DFT results

compound & space group & system & functional & remark & result \\
\hline
Cr2MnZn & P4mm & - & r²SCAN & - & field gradient Vzz (Mn) -2.22 ×10²¹ V/m²; field gradient's asymmetry (Mn) 0.00; quadrupole coupling size (Mn) 17.7 MHz; highest NQR line (Mn) 5.32 MHz; field gradient Vzz (Zn) -2.58 ×10²¹ V/m²; field gradient's asymmetry (Zn) 0.00 \\
NaLiBe2Bi2 & P-3m1 & - & PBEsol & - & formation energy -0.05 eV/atom \\
tetragonal MoSi2(001) deposited on fcc Cu(100), coincidence cell 4 & - & - & r2SCAN+rVV10 & - & work of separation 3.28 J/m²; shortest distance across 2.23 Å; contact potential 0.0258 eV \\
ZnSn2 & Fm-3m & - & r²SCAN & - & interband ε2 (0.5 eV) 123; interband ε2 (0.75 eV) 55; interband ε2 (1 eV) 32; interband ε2 (1.25 eV) 25; interband ε2 (1.5 eV) 25; interband ε2 (2 eV) 6.8 \\
α-Cr2O3(0001) on top of tetragonal HfO2(001) & - & - & r2SCAN+rVV10 with HSE06 band edges & - & valence offset (film less substrate) 2.39 eV; conduction offset (film less substrate) 0.63 eV \\
Y2MgGa & P4/mmm & - & r²SCAN & - & volume 24.9 Å³/atom \\
IrPd3Zn4 & P4/mmm & - & r2SCAN+SOC & - & density of states within about 0.2 eV of the Fermi level 0.253 states/eV per atom \\
ZrBi2 & I4/mcm & - & r2SCAN+rVV10 & - & electrons per atom (filled shells, Zr 4d) 3.2; band centre from the Fermi level (filled shells, Zr 4d) -2.01 eV; electrons per atom (filled shells, Bi 6s) 1.7; band centre from the Fermi level (filled shells, Bi 6s) -11.11 eV; electrons per atom (filled shells, Bi 6p) 3.3; band centre from the Fermi level (filled shells, Bi 6p) -2.88 eV \\
ZrMn6Ge6 & P6/mmm & isolated As solute atom & r²SCAN & it replaces Ge; with a chemical potential of 0.0 eV for the replaced atom & heat of solution from its element -0.20 eV \\
Li7NpS6 & R3 & - & r²SCAN & - & energy above hull 58 meV/atom; cohesive energy 3.85 eV/atom; density 3.06 g/cm³; formation energy with spin-orbit coupling -1.481 eV/atom \\
C6Cl6 & P2_1/c & (100) in-plane biaxial strain of -0.5% & DD-PBE0 & - & computed band gap 6.09 eV \\
VZn3 contact to AlGaN2(0001) & - & - & r2SCAN with HSE06 band edges & this method failed its lab check & electron barrier 1.00 eV; hole barrier 3.18 eV \\